{"compound": "monoclinic P", "space_group": "P2/m", "method": "r2SCAN+rVV10 shifted to the HSE06 gap", "calculated onset above band gap [eV]": 0.25, "onset of direct absorption at 10 per μm [eV]": 2.29, "direct absorption at 589 nm [per μm]": 8.8, "efficiency of an ideal solar cell 0.5 μm thick by direct absorption [%]": 13.5}
{"compound": "trigonal Ga5AlAs6", "space_group": "P31m", "system": "neutral As vacancy (site 1 of 3), 36-atom cell, from the pure elements", "method": "r2SCAN meta-GGA", "formation energy [eV]": 3.85}
{"compound": "monoclinic Mn2Fe(PO4)3", "space_group": "C2/c", "system": "at 300 K", "method": "r2SCAN+U", "lattice thermal conductivity (b) [W/(m K)]": 1.8, "lattice thermal conductivity (c) [W/(m K)]": 1.2}
{"compound": "Y3Ir2Si2", "space_group": "Pbcm", "method": "r2SCAN meta-GGA", "net spin moment (with spin-orbit coupling) [μB per formula unit]": 0.48}
{"compound": "TiCoGa", "space_group": "P-62m", "method": "r2SCAN meta-GGA", "quadrupole coupling size (Ga) [MHz]": 25.7, "highest NQR line (Ga) [MHz]": 13.0}
{"compound": "tetragonal HgZnSe2", "space_group": "I-42d", "method": "r2SCAN+rVV10 and r2SCAN", "remark": "signs depend on the cell's orientation", "piezoelectric strain coefficient (d14) [pC/N]": 9.6, "piezoelectric strain coefficient (d36) [pC/N]": 9.6}
{"compound": "monoclinic K3Cr11S18", "space_group": "C2/m", "method": "r2SCAN meta-GGA", "calculated least direct gap slope with log volume [eV]": 0.84, "log moment slope with log volume": 0.32, "hydrostatic bulk modulus [GPa]": 58.1}
{"compound": "tetragonal Os(NH3)4(NO)Cl3", "space_group": "I4mm", "method": "r2SCAN+rVV10", "electron mass (in the ab plane) [m_e]": 9.0, "electron mass (along c) [m_e]": 1.6}
{"compound": "Ti3InC2 MAX phase", "method": "r2SCAN meta-GGA", "shear modulus [GPa]": 122, "Young's modulus [GPa]": 293, "Poisson ratio": 0.20, "density [g/cm³]": 5.84, "hydrostatic bulk modulus [GPa]": 160, "universal anisotropy index": 0.10}
{"compound": "orthorhombic K2UBr5", "space_group": "Pnma", "method": "r2SCAN+U and PBEsol+U", "strongest infrared line [cm-1]": 117, "strongest infrared line's intensity [km/mol]": 194, "total infrared intensity [km/mol]": 707, "highest polar longitudinal frequency [cm-1]": 165}
{"compound": "BaMoO4", "space_group": "Pnma", "method": "r2SCAN meta-GGA", "field gradient Vzz (Ba) [×10²¹ V/m²]": 11.9, "field gradient's asymmetry (Ba)": 0.33, "quadrupole coupling size (Ba) [MHz]": 68.2, "highest NQR line (Ba) [MHz]": 34.7, "field gradient Vzz (Mo) [×10²¹ V/m²]": 2.36, "field gradient's asymmetry (Mo)": 0.67}
{"compound": "monoclinic Ag2IrO5", "space_group": "C2/c", "method": "r2SCAN meta-GGA", "colour CIELAB (L*)": 78, "colour CIELAB (a*)": 0.00, "colour CIELAB (b*)": 15, "colour CIELAB (C*)": 15}
{"compound": "tetragonal Pt6InAs", "space_group": "P4/mmm", "method": "r2SCAN meta-GGA", "wavelength (dip in reflectance) [nm]": 580, "reflectance (dip in reflectance) [%]": 58}
{"compound": "Sc4AuSiN", "space_group": "Cmcm", "method": "r2SCAN meta-GGA", "unscreened plasma energy of free electrons [eV]": 1.30, "lowest plasmon [eV]": 13.76, "sunlight absorbed by an opaque piece [%]": 51, "daylight through a 10 nm film [%]": 25, "width of hyperbolic range [eV]": 0.00, "mean interband ε2 from 800 to 2500 nm": 25}
{"compound": "Ir(001) on ZrO2-terminated BaZrO3(001)", "method": "r2SCAN+rVV10", "remark": "this method failed a lab check: a work of adhesion's change between two substrates", "work of separation [J/m²]": 1.88, "work of adhesion (at most twice the metal's surface energy) [J/m²]": 1.88, "contact angle [degrees]": 118}
{"compound": "In4Sn3O12(001) on a BaMg2Sb2(0001) substrate", "method": "r2SCAN+rVV10 with HSE06 band edges", "valence offset (film less substrate) [eV]": -2.58, "conduction offset (film less substrate) [eV]": -0.96}
{"compound": "orthorhombic CaBi2O4", "space_group": "Pnma", "method": "r2SCAN meta-GGA", "mean Bader charge (Ca) [e]": 1.60, "mean Bader charge (Bi) [e]": 1.83, "mean Bader charge (O) [e]": -1.32}
{"compound": "monoclinic MgZn3O4", "space_group": "Cm", "method": "r2SCAN meta-GGA", "electronic permittivity": 3.81, "ionic permittivity": 4.20, "refractive index": 1.95, "birefringence": 0.017, "reflectance below the gap": 0.104, "electronic polarisability [Å³ per formula unit]": 10.9}
{"compound": "Cs8Te", "space_group": "I4/m", "system": "(310) surface", "method": "r2SCAN meta-GGA", "surface energy [J/m2]": 0.07}
{"compound": "BaSnS2", "space_group": "Pm", "method": "r2SCAN+rVV10", "band centre from the valence band top (filled shells, S 3p) [eV]": -2.49}
{"compound": "trigonal Hf3S2Se2Te2", "space_group": "P3m1", "system": "-1.5% biaxial strain in the (0001) plane", "method": "r2SCAN+D3(BJ)", "lowest optical phonon at the zone centre (negative if imaginary) [cm⁻¹]": 16.72}
{"compound": "MgCu2SiS4", "space_group": "Pmn21", "system": "-0.5% biaxial strain in the (001) plane", "method": "HSE06 hybrid DFT", "longest distance from Mg to its first shell of neighbours [Å]": 2.468}
{"compound": "rhombohedral Y2CS", "space_group": "R-3m", "method": "r2SCAN meta-GGA", "electron mass (in the ab plane) [m_e]": 0.17, "electron mass (along c) [m_e]": 0.22}
{"compound": "tetragonal MgAl2Se4", "space_group": "I422", "method": "r2SCAN meta-GGA", "electron effective mass [m_e]": 0.18}
{"compound": "trigonal LiAl2Te4", "space_group": "P-3m1", "method": "r2SCAN+rVV10", "density [g/cm³]": 4.57, "energy above competing phases [meV/atom]": 108, "cohesive energy [eV/atom]": 3.29, "states at Fermi level [per eV per atom]": 0.41}
{"compound": "WSi2N4/ZrNCl heterobilayer", "method": "HSE06 with r2SCAN's spin-orbit shift", "calculated lower sheet's gap [eV]": 2.88, "calculated upper sheet's gap [eV]": 2.73}
{"compound": "amorphous Y2O3", "system": "N on O's site, mean over sites, Fermi level at the valence band's top, against N2 molecules and O2 molecules", "method": "r2SCAN meta-GGA", "remark": "the same calculation in HSE06 failed its lab check; a learned potential made the glass", "formation energy (charge +1) [eV]": 4.17, "formation energy (charge 0) [eV]": 5.53, "formation energy (charge -1) [eV]": 6.93}
{"compound": "monoclinic ZrS3", "space_group": "P2_1/m", "method": "HISS+SOC", "calculated smallest direct gap [eV]": 2.454, "experiment": "smallest direct gap 2.57 eV (ZrSe3 type, single crystal, E perpendicular to b, optical absorption)"}
{"compound": "tetragonal LaRuGe", "space_group": "I4/mmm", "method": "r2SCAN meta-GGA", "elastic constant (C11) [GPa]": 171, "elastic constant (C12) [GPa]": 50.4, "elastic constant (C13) [GPa]": 36.7, "elastic constant (C33) [GPa]": 73.4, "elastic constant (C44) [GPa]": 20.1, "elastic constant (C66) [GPa]": 95.6}
{"compound": "cubic BeTiIrGa", "space_group": "F-43m", "method": "HLE16", "remark": "doubtful", "mean electronic relative permittivity": 28.56, "long-wavelength refractive index (mean over directions)": 5.344}
{"compound": "trigonal MnI2", "space_group": "P-3m1", "method": "r2SCAN meta-GGA", "formation energy [eV/atom]": -0.83, "experiment": "formation enthalpy -59.3 kcal/mol (298 K)"}
{"compound": "La3YO", "space_group": "Pm-3m", "system": "at 0.5 GPa", "method": "DFT-LDA", "density of states within about 0.2 eV of the Fermi level [states/eV per atom]": 0.835}